DFT (r2SCAN) predicts that PbAcAg2F8 [P-1] has a calculated fundamental gap including spin–orbit effects of 0.00 eV. DFT (r2SCAN) gives TmAuGe [P63mc] a percentage of solar radiation absorbed by an opaque slab of 49 %, a VLT (10 nm film) of 13 %, a width of the energy range where the principal components of Re ε differ in sign of 0.00 eV and an interband ε2 averaged over 800–2500 nm of 14. r2SCAN with HSE06 band edges predicts that Cl_{O} in clinoenstatite (magnesium metasilicate) (site multiplicity 4, Wyckoff letter e, coordinates 0.13 0.02 0.74) has an emission bandwidth at 300 K for hole capture by a center of charge 0 of 1.03 eV. HSE03 predicts that YRhSi [P4/nmm] has an average volume per atom of 18.7 Å³/atom. DFT (r2SCAN) gives Na2LiPdF6 [P21/c] a mean net atomic charge of Na from Bader analysis of 0.91 e, a mean net atomic charge of Li from Bader analysis of 0.92 e, a mean net atomic charge of Pd from Bader analysis of 1.58 e and a mean net atomic charge of F from Bader analysis of -0.72 e. r2SCAN+rVV10 with HSE06 band edges predicts that Zr_{Y} in LaYTe3 [Cmcm] (at the defect's most favorable μ limit) has a defect formation energy ΔHD,q (q = +1, EF = EV) of -0.22 eV and a defect formation energy ΔHD,q (q = 0, EF = EV) of 0.33 eV. r2SCAN+rVV10 gives Fr3RhCl6 [C2/m] a m*_DOS (electrons) of 2.8 m₀, a 300 K effective density of conduction-band states NC of 1.2e+20 cm⁻³, an energy separation between the two lowest conduction bands of 0.05 eV, a hole effective mass of 17 m₀, a hole DOS effective mass of 23 m₀ and an effective density of states for holes at T = 300 K of 2.8e+21 cm⁻³. r2SCAN+rVV10 predicts that the AsS2 (10-1) surface [P21] (outermost layer S, subsurface S and As2S2, from the bulk band edges) has an E_vac − E_CBM of 4.34 eV. r2SCAN+U predicts that NaLiCu2Si4O12 [C2/m] has a rigidity modulus of 36 GPa and a modulus of elasticity of 92 GPa. DFT (r2SCAN) predicts that CaLaMg10 [Pmmm] has an interband contribution to ε2 at 0.5 eV of 93, an interband contribution to ε2 at 0.75 eV of 49, an interband contribution to ε2 at 1 eV of 42, an interband contribution to ε2 at 1.25 eV of 38, an interband contribution to ε2 at 1.5 eV of 33 and an interband contribution to ε2 at 2 eV of 17. DFT (r2SCAN) gives MgZrSb [I4/mmm] a wavelength at the reflectance minimum of 610 nm and a dip reflectivity R_dip of 32 %. r2SCAN on a learned potential's paths predicts that O vacancy hopping in Ba2CuO3 [Immm] (ion charge: -2, path: the easiest that leads in all three directions) has an activation energy for migration in all three dimensions of 2.63 eV.